DFT results

1. amorphous Si50C36N14 at 2.302 g/cm³: r2SCAN+rVV10 (remark: a learned potential made the glass) phonon heat capacity Cv(100 K) in the harmonic approximation 0.191 J g⁻¹ K⁻¹, phonon heat capacity Cv(150 K) in the harmonic approximation 0.367 J g⁻¹ K⁻¹, phonon heat capacity Cv(200 K) in the harmonic approximation 0.526 J g⁻¹ K⁻¹, phonon heat capacity Cv(250 K) in the harmonic approximation 0.658 J g⁻¹ K⁻¹, phonon heat capacity Cv(300 K) in the harmonic approximation 0.764 J g⁻¹ K⁻¹, phonon heat capacity Cv(400 K) in the harmonic approximation 0.913 J g⁻¹ K⁻¹
2. Fe₄₈Co₂₂Si₁₉P₁₁ metallic glass: DFT-r2SCAN (remark: a learned potential made the glass) phonon heat capacity Cv(100 K) in the harmonic approximation 0.243 J g⁻¹ K⁻¹, phonon heat capacity Cv(150 K) in the harmonic approximation 0.345 J g⁻¹ K⁻¹, phonon heat capacity Cv(200 K) in the harmonic approximation 0.403 J g⁻¹ K⁻¹, phonon heat capacity Cv(250 K) in the harmonic approximation 0.437 J g⁻¹ K⁻¹, phonon heat capacity Cv(300 K) in the harmonic approximation 0.459 J g⁻¹ K⁻¹, phonon heat capacity Cv(400 K) in the harmonic approximation 0.482 J g⁻¹ K⁻¹
3. amorphous In81Ge19 oxide: r2SCAN+rVV10 (remark: a learned potential made the glass) phonon heat capacity Cv(100 K) in the harmonic approximation 0.170 J g⁻¹ K⁻¹, phonon heat capacity Cv(150 K) in the harmonic approximation 0.247 J g⁻¹ K⁻¹, phonon heat capacity Cv(200 K) in the harmonic approximation 0.305 J g⁻¹ K⁻¹, phonon heat capacity Cv(250 K) in the harmonic approximation 0.348 J g⁻¹ K⁻¹, phonon heat capacity Cv(300 K) in the harmonic approximation 0.379 J g⁻¹ K⁻¹, phonon heat capacity Cv(400 K) in the harmonic approximation 0.419 J g⁻¹ K⁻¹
4. amorphous 65TiO₂-35HfO₂ (mol%): r2SCAN+rVV10 (remark: a learned potential made the glass) phonon heat capacity Cv(500 K) in the harmonic approximation 0.525 J g⁻¹ K⁻¹, phonon heat capacity Cv(600 K) in the harmonic approximation 0.545 J g⁻¹ K⁻¹
5. amorphous 38.7In₂O₃·22.6Ga₂O₃·38.7ZnO: r2SCAN+rVV10 (remark: a learned potential made the glass) phonon heat capacity Cv(500 K) in the harmonic approximation 0.479 J g⁻¹ K⁻¹, phonon heat capacity Cv(600 K) in the harmonic approximation 0.492 J g⁻¹ K⁻¹
6. a-Si₄₈N₅₂ (ρ = 2.539 g/cm³): r2SCAN+rVV10 (remark: a learned potential made the glass) phonon heat capacity Cv(100 K) in the harmonic approximation 0.181 J g⁻¹ K⁻¹, phonon heat capacity Cv(150 K) in the harmonic approximation 0.339 J g⁻¹ K⁻¹, phonon heat capacity Cv(200 K) in the harmonic approximation 0.484 J g⁻¹ K⁻¹, phonon heat capacity Cv(250 K) in the harmonic approximation 0.609 J g⁻¹ K⁻¹, phonon heat capacity Cv(300 K) in the harmonic approximation 0.712 J g⁻¹ K⁻¹, phonon heat capacity Cv(400 K) in the harmonic approximation 0.862 J g⁻¹ K⁻¹
7. amorphous Sb31Ge7Se62: r2SCAN+rVV10 (remark: a learned potential made the glass) phonon heat capacity Cv(500 K) in the harmonic approximation 0.268 J g⁻¹ K⁻¹, phonon heat capacity Cv(600 K) in the harmonic approximation 0.269 J g⁻¹ K⁻¹
8. amorphous 72SiO₂-28BaO (mol%): r2SCAN+rVV10 (remark: a learned potential made the glass) phonon heat capacity Cv(500 K) in the harmonic approximation 0.642 J g⁻¹ K⁻¹, phonon heat capacity Cv(600 K) in the harmonic approximation 0.677 J g⁻¹ K⁻¹
9. amorphous 51.8ZrO₂-20.5Ta₂O₅-27.7HfO₂ (mol%): r2SCAN+rVV10 (remark: a learned potential made the glass) phonon heat capacity Cv(100 K) in the harmonic approximation 0.138 J g⁻¹ K⁻¹, phonon heat capacity Cv(150 K) in the harmonic approximation 0.208 J g⁻¹ K⁻¹, phonon heat capacity Cv(200 K) in the harmonic approximation 0.263 J g⁻¹ K⁻¹, phonon heat capacity Cv(250 K) in the harmonic approximation 0.305 J g⁻¹ K⁻¹, phonon heat capacity Cv(300 K) in the harmonic approximation 0.335 J g⁻¹ K⁻¹, phonon heat capacity Cv(400 K) in the harmonic approximation 0.375 J g⁻¹ K⁻¹
10. amorphous Ge21S61Te18: r2SCAN+rVV10 (remark: a learned potential made the glass) phonon heat capacity Cv(500 K) in the harmonic approximation 0.415 J g⁻¹ K⁻¹, phonon heat capacity Cv(600 K) in the harmonic approximation 0.420 J g⁻¹ K⁻¹
11. amorphous 39.3La₂O₃-51.9TiO₂-8.9Y₂O₃ (mol%): r2SCAN+rVV10 (remark: a learned potential made the glass) phonon heat capacity Cv(100 K) in the harmonic approximation 0.189 J g⁻¹ K⁻¹, phonon heat capacity Cv(150 K) in the harmonic approximation 0.276 J g⁻¹ K⁻¹, phonon heat capacity Cv(200 K) in the harmonic approximation 0.339 J g⁻¹ K⁻¹, phonon heat capacity Cv(250 K) in the harmonic approximation 0.383 J g⁻¹ K⁻¹, phonon heat capacity Cv(300 K) in the harmonic approximation 0.415 J g⁻¹ K⁻¹, phonon heat capacity Cv(400 K) in the harmonic approximation 0.454 J g⁻¹ K⁻¹
12. a-Si₄₄Ge₁₉Te₃₇: r2SCAN+rVV10 (remark: a learned potential made the glass) phonon heat capacity Cv(500 K) in the harmonic approximation 0.326 J g⁻¹ K⁻¹, phonon heat capacity Cv(600 K) in the harmonic approximation 0.330 J g⁻¹ K⁻¹
13. amorphous 50.4La₂O₃-34.6MgO-15HfO₂ (mol%): r2SCAN+rVV10 (remark: a learned potential made the glass) phonon heat capacity Cv(500 K) in the harmonic approximation 0.405 J g⁻¹ K⁻¹, phonon heat capacity Cv(600 K) in the harmonic approximation 0.414 J g⁻¹ K⁻¹
14. amorphous Si36B35Y29 oxide: r2SCAN+rVV10 (remark: a learned potential made the glass) phonon heat capacity Cv(500 K) in the harmonic approximation 0.795 J g⁻¹ K⁻¹, phonon heat capacity Cv(600 K) in the harmonic approximation 0.844 J g⁻¹ K⁻¹
15. a-Sb₂₁As₁₀Se₆₉: r2SCAN+rVV10 (remark: a learned potential made the glass) phonon heat capacity Cv(100 K) in the harmonic approximation 0.213 J g⁻¹ K⁻¹, phonon heat capacity Cv(150 K) in the harmonic approximation 0.246 J g⁻¹ K⁻¹, phonon heat capacity Cv(200 K) in the harmonic approximation 0.261 J g⁻¹ K⁻¹, phonon heat capacity Cv(250 K) in the harmonic approximation 0.269 J g⁻¹ K⁻¹, phonon heat capacity Cv(300 K) in the harmonic approximation 0.274 J g⁻¹ K⁻¹, phonon heat capacity Cv(400 K) in the harmonic approximation 0.278 J g⁻¹ K⁻¹
16. amorphous Si72P28 oxide: r2SCAN+rVV10 (remark: a learned potential made the glass) phonon heat capacity Cv(100 K) in the harmonic approximation 0.264 J g⁻¹ K⁻¹, phonon heat capacity Cv(150 K) in the harmonic approximation 0.411 J g⁻¹ K⁻¹, phonon heat capacity Cv(200 K) in the harmonic approximation 0.535 J g⁻¹ K⁻¹, phonon heat capacity Cv(250 K) in the harmonic approximation 0.640 J g⁻¹ K⁻¹, phonon heat capacity Cv(300 K) in the harmonic approximation 0.730 J g⁻¹ K⁻¹, phonon heat capacity Cv(400 K) in the harmonic approximation 0.867 J g⁻¹ K⁻¹